Computed values

r²SCAN+rVV10 gives C$_{13}$H$_{10}$N$_{2}$O$_{4}$ in P-1 a m$_{e}$* at 3° from b of 2.3 m0, an electron eff. mass (5° off the (100) normal) of 8.0 m0 and an electron effective mass along a direction 3° from the reciprocal axis c* of 12 m0.
r2SCAN gives K$_{3}$Na(SO$_{3}$)$_{2}$ in P-3m1 an electron mass m* in the basal (ab) plane of 2.0 m0 and a m$_{e}$* along c of 1.6 m0.
r²SCAN+rVV10 predicts that C10H10Br6CuN2 in P-1 has an electron effective mass at 27° from [101] of 49 m0.
r2SCAN gives CsKPtF6 in P-31c an electron mass m* in the basal (ab) plane of 25 m0 and a m$_{e}$* along c of 16 m0.
r²SCAN+rVV10 predicts that CsK$_{2}$InCl$_{4}$ in P2/m has an electron effective mass m$_{e}$* along the b direction of 0.62 m0, an electron effective mass at 12° from [10−1] of 0.82 m0 and an electron effective mass at 13° from [101] of 1.0 m0.
r2SCAN predicts that RaTa$_{2}$V$_{2}$O$_{11}$ in R-3m has an electron mass m* in the basal (ab) plane of 0.92 m0 and a m$_{e}$* along c of 2.6 m0.
r2SCAN gives GdYAg2O4 in P-3m1 an electron mass m* in the basal (ab) plane of 0.94 m0 and a m$_{e}$* along c of 0.41 m0.
r2SCAN gives Sb2O(SO4)(TeO3) in P-1 an electron effective mass at 23° from [110] of 1.2 m0, an electron effective mass at 11° from [1−11] of 2.2 m0 and an electron effective mass at 14° from [1−1−1] of 12 m0.